Simulation summary

formula, space group, case, method, result
K1 Na1 O3 Ti1, "C2/c, no. 15", -, r2SCAN, electron Frohlich coupling 7.93; hole Frohlich coupling 6.34; mean longitudinal polar phonon 57 meV
Al1 Ga1 In3 N5, "R3m, no. 160", ε_biax = -1.5% in the (10-10) plane, PET-OMat-S (machine-learned potential), lowest optical phonon at the zone centre (negative if imaginary) 56.85 cm⁻¹